Computed values

With MACE-MPA-0 (machine-learned potential), we obtain for CoLaC2 [Cc] a cell volume per atom of 13.6 Å3/atom. Calculations on HgGdCsSe3 [Cmcm] with r2SCAN+rVV10 yield an rms displacement of Hg along the a axis at 298 K of 0.140 Å, an rms displacement of Hg along the b axis at 298 K of 0.165 Å, a √⟨u_c²⟩ of Hg at 298 K of 0.108 Å, an rms displacement of Se along the a axis at 298 K of 0.110 Å, an rms displacement of Se along the b axis at 298 K of 0.119 Å and a √⟨u_c²⟩ of Se at 298 K of 0.108 Å. Calculations on Pu3ICl7 [P3m1] with r2SCAN+rVV10 yield a PDOS(E_F) of plutonium 6d orbitals per eV per atom of Pu of 0.043, a PDOS(E_F) of plutonium 5f orbitals per eV per atom of Pu of 2.48, a PDOS(E_F) of iodine 5p orbitals per eV per atom of I of 0.057 and a PDOS(E_F) of chlorine 3p orbitals per eV per atom of Cl of 0.032. Calculations on Pb2Ca [R-3m] with WC yield a cell volume per atom of 33.3 Å3/atom. Calculations on a Cu interstitial (Cu_i) in beta-K2CO3 [C2/c] with r2SCAN with HSE06 band edges yield a PL FWHM (300 K, hole capture, initial charge -1) of 0.66 eV. Calculations on TiB3N4 [Pm] with PET-OMAD-S (machine-learned potential) yield a cell volume per atom of 7.7 Å3/atom. With r2SCAN+rVV10, we obtain for Ag2SbSeS2 [Cmc21] an EFG tensor eigenvalue V_zz for Ag of -5.41 ×10²¹ V/m², an asymmetry parameter of the electric field gradient at Ag of 0.68, an EFG tensor eigenvalue V_zz for Sb of -4.32 ×10²¹ V/m², an asymmetry parameter of the electric field gradient at Sb of 0.43, a Sb NQCC (absolute value) of 56.7 MHz and a frequency of the uppermost Sb NQR line of 16.4 MHz. Calculations on Co4IrSc [F-43m] with DFT-PBEsol yield a density of states N(E) averaged over approximately E_F ± 0.2 eV of 1.003 states/eV per atom, a spin polarisation of the electronic states near the Fermi level of -64.46 %, a G_H of 94.01 GPa, a Hill-averaged Young's modulus of 246.2 GPa, a stiffness matrix element C11 of 323.4 GPa and a stiffness matrix element C12 of 161.5 GPa. Calculations on NbNaO3 [Pmc21] with DFT-r2SCAN yield a shortest Nb–O bond length of 1.88 Å and a shortest Na–O bond length of 2.34 Å. Calculations on CuRuYLa [F-43m] with DFT-r2SCAN yield a wavelength of the dip in reflectivity of 430 nm and a dip reflectance of 42 %. Calculations on n-type conduction in CsSbClF3 [I-42m] with HSE06+SOC yield a S (600 K, doping 1e+18 cm⁻³) of -714 μV/K, a S (600 K, doping 1e+19 cm⁻³) of -516 μV/K, a S (600 K, doping 1e+20 cm⁻³) of -318 μV/K and a S (600 K, doping 1e+21 cm⁻³) of -119 μV/K. Calculations on Zr5Re24 [I-43m] with DFT-r2SCAN yield a mean Bader charge on zirconium atoms of 1.65 e and a mean Bader charge on rhenium atoms of -0.34 e. Calculations on holes in Ba2MgBi2 [Cmc21] with r2SCAN+SOC (remark: The undoped crystal's own electrons and holes change the coefficient by 10 μV/K or more up to 10¹⁸ per cm³ at 600 K and up to 10¹⁹ at 900 K, and the second set's often at heavier doping and lower temperature too. Those values hang on the gap, and on giving electrons and holes the same relaxation time. r2SCAN usually makes a gap too narrow. HSE06 gives these bands a gap of 0.47 eV) yield a S (900 K, doping 1e+19 cm⁻³) of 303 μV/K, a S (900 K, doping 1e+20 cm⁻³) of 206 μV/K and a S (900 K, doping 1e+21 cm⁻³) of 57 μV/K. Calculations on high-temperature clinoenstatite (MgSiO3) [C2/c] with DFT-HSE06 yield a calculated direct gap E_g^dir of 6.73 eV, a crystal density of 3.08 g/cc and an E_hull (compound itself excluded from the hull) of 8 meV per atom. In experiments on MgSiO3 (enstatite, Pbca), the band gap is 8.8 eV (300 K, normal-incidence specular reflectance). In experiments on MgSiO3 (phase not stated), the density is 3.192 g/cm³ (298 K). Calculations on FeCu3Al4 [P4/mmm] with DFT-r2SCAN yield a PDOS(E_F) of iron 3d orbitals per eV per atom of Fe of 0.41, a PDOS(E_F) of copper 3d orbitals per eV per atom of Cu of 0.050 and a PDOS(E_F) of aluminum 3p orbitals per eV per atom of Al of 0.15. Calculations on the Nb2C(01−12) (anti-CdI2 structure)–Cu(001) interface with r2SCAN+rVV10 yield an interface separation energy of 3.29 J/m², a work of adhesion (limited to the metal's work of cohesion) of 3.29 J/m², a contact angle of 51.0 deg and an interlayer distance at the interface of 1.74 Å. Calculations on a H interstitial (H_i) in TiGeTe6 [C2/m] with r2SCAN+rVV10 with HSE06 band edges yield a transition level ε(+/-) measured from the VBM of 0.40 eV and a transition level ε(+/-) measured down from the CBM of 0.16 eV. With r2SCAN+rVV10, we obtain for the PdTe bilayer a perpendicular interlayer spring constant per unit area (k_⊥) of 157 GPa/nm, an in-plane interlayer spring constant per unit area (k_∥) of 46.3 GPa/nm and an interlayer gap between outermost atomic planes of 2.61 Å. Calculations on the BN(0001) (P63/mmc)/SrMg2N2(10-11) (P-3m1) interface with r2SCAN+rVV10 yield a work of separation per unit area of 0.346 J/m², a shortest nearest-neighbor distance across the interface of 2.85 Å and a dipole-induced potential shift at the interface of -0.514 eV. With DFT-r2SCAN, we obtain for MoCr7 [R-3m] a net magnetization of 0.00 μ_B/atom. Calculations on Ti-site Sc (Sc_Ti) in AlTi2C MAX phase (doped with 25% scandium) with DFT-PBEsol yield a density of states N(E) averaged over approximately E_F ± 0.4 eV of 0.518 states/eV per atom. Calculations on Mg2ScTaO6 [R3] (-0.75% biaxial strain in the (0001) plane) with DFT-r2SCAN yield a total (electronic + ionic) dielectric constant of 17.3. Calculations on MnBaKCl5 [C2/c] with r2SCAN+U+rVV10 shifted to the HSE06 gap yield a static refractive index n(0) of 1.60, an electronic contribution to the dielectric constant of 2.56, a refractive index n (λ = 589 nm) of 1.62, a Δn(λ → ∞) of 0.020, a birefringence at 589 nm of 0.021 and an Abbe's number of 43. Calculations on CaRhIr2B2 [Cmmm] with DFT-r2SCAN yield a plasma energy ħω_p of 4.09 eV, an rms electron group velocity at E_F of 7.06 ×10⁵ m/s, a ρ·λ of 21.4 ×10⁻¹⁶ Ω m², a smallest intraband plasma frequency of 3.92 eV, a maximum plasma frequency of 4.36 eV and a ρλ along the most favorable axis of 19.1 ×10⁻¹⁶ Ω m².